Calculated properties

zinc pyroarsenate (Zn2As2O7) in No. 15 was studied in a learned potential, harmonic, at constant volume, on a structure that the potential relaxed and DFT didn't, where its MLIP harmonic C_V(298 K) equals 198 J/(mol K).

BaZnTi2N4 in No. 129 was studied in PET-MAD, harmonic, at constant volume, on a structure that the potential relaxed and DFT didn't, where its MLIP harmonic C_V(298 K) equals 155.2 J/(mol K).

Within a learned potential, harmonic, at constant volume, without any electrons' part, on a structure that the potential relaxed and DFT didn't, wolframite-type MnMoO4 in P2/c is found to have a MLIP harmonic C_V(298 K) of 111.6 J/(mol K). In the lab, MnMoO4 (C2/m) shows a heat capacity of 124.1 J/(mol K) (298 K).

Within PET-OMat, harmonic, at constant volume, on a structure that the potential relaxed and DFT didn't, Gd2PdAuSe5 in P-1 is found to have a MLIP harmonic C_V(298 K) of 216.9 J/(mol K).

Within PET-MAD, harmonic, at constant volume, on a structure that the potential relaxed and DFT didn't, Nb2OTe2 in No. 11 is found to have a MLIP harmonic C_V(298 K) of 112.5 J/(mol K).

Within a learned potential, harmonic, at constant volume, on a structure that the potential relaxed and DFT didn't, KMnAsO4 in No. 148 is found to have a MLIP harmonic C_V(298 K) of 134.4 J/(mol K).

Hg3BeS4 in No. 31 was studied in PET-MAD, harmonic, at constant volume, on a structure that the potential relaxed and DFT didn't, where its MLIP harmonic C_V(298 K) equals 178.4 J/(mol K).

Sc3NbN4 in No. 194 was studied in PET-MAD, harmonic, at constant volume, on a structure that the potential relaxed and DFT didn't, where its MLIP harmonic C_V(298 K) equals 147.2 J/(mol K).